Calculated properties

1. Ba2TaSnO6 (space group P4/mmm), +0.75% uniaxial deformation along [110]: TM density of states within about 0.2 eV of the Fermi level 0.108 states/eV per atom, energy relative to the unstrained cell 0.444 meV/atom, uniaxial stress, positive in tension 1.543 GPa
2. V12InAl3 (space group Pmmm): DFT (r2SCAN) field gradient Vzz (In) 2.08 ×10²¹ V/m², field gradient's asymmetry (In) 0.37, quadrupole coupling size (In) 38.9 MHz, highest NQR line (In) 6.41 MHz
3. ordered Hf0.25Ti0.75Mn2 (space group P3m1): DFT (r2SCAN) resistivity times mean free path along worst axis 42.3 ×10⁻¹⁶ Ω m²
4. Cs5AgO2Se (space group P4/mmm): r2SCAN+rVV10 shifted to the HSE06 gap calculated onset above band gap 0.63 eV, onset of direct absorption at 10 per μm 3.46 eV, direct absorption at 589 nm 0.00 per μm, efficiency of an ideal solar cell 0.5 μm thick by direct absorption 4.1 %
5. K2LiTiAs2 (space group Ibam): r2SCAN+rVV10 highest phonon frequency 361 cm-1, highest longitudinal phonon frequency at gamma 361 cm-1, mean phonon frequency 172 cm-1, Debye temperature of the mean phonon frequency 329 K, widest phonon gap 12 cm-1, zero point energy 31.9 meV/atom
6. YSc2InN (space group P4/mmm): DFT (PBEsol) density of states within about 0.4 eV of the Fermi level 0.470 states/eV per atom
7. Sr2TaNbO7 (space group Cm): DFT (PBEsol) lowest optical phonon at the zone centre (negative if imaginary) 79.05 cm⁻¹, mean electronic relative permittivity 3.390, long-wavelength refractive index (mean over directions) 1.841
8. BiP3O9 (bismuth metaphosphate) (space group C222_1): DFT (r2SCAN) mean longitudinal polar phonon 48 meV
9. bcc copper: vdW-DF-cx density of states within about 0.2 eV of the Fermi level 0.301 states/eV per atom, mean Fermi velocity 11.12 10⁵ m/s
10. Ba2SrPd (space group Immm): r2SCAN+rVV10 colour CIELAB (L*) 77, colour CIELAB (a*) 0.00, colour CIELAB (b*) 5, colour CIELAB (C*) 5
11. MgHf4InC2 (space group P-6m2): DFT (r2SCAN) mean Bader basin volume (Mg) 11.2 Å³, mean Bader basin volume (Hf) 19.1 Å³, mean Bader basin volume (In) 27.4 Å³, mean Bader basin volume (C) 14.2 Å³
12. C28H24Co2N6O12 (space group P-1): r2SCAN+rVV10 nearest neighbours (H–O) 0.96 Å, nearest neighbours (N–H) 1.02 Å, nearest neighbours (H–C) 1.08 Å, nearest neighbours (C–O) 1.22 Å, nearest neighbours (N–C) 1.34 Å, nearest neighbours (C–C) 1.39 Å
13. SrZrZn4 (space group P6/mmm): DFT (r2SCAN) states at the Fermi level 0.38 per eV per atom
14. C2H5CuINS (space group P31c): r2SCAN + SOC valence spin splitting 7 meV, valence spin splitting coefficient α 0.07 eV Å, conduction spin splitting 0.00 meV
15. MgNi2Bi4 (space group Cmcm): r2SCAN+rVV10 net moment 0.00 μB per atom
16. Sr2Ag2Au4Al (space group I4/mmm): DFT (r2SCAN) plasma frequency 5.84 eV, rms Fermi velocity 9.40 ×10⁵ m/s, resistivity times mean free path 14.2 ×10⁻¹⁶ Ω m², lowest plasma frequency 5.40 eV, highest plasma frequency 6.05 eV, resistivity times mean free path along best axis 13.6 ×10⁻¹⁶ Ω m²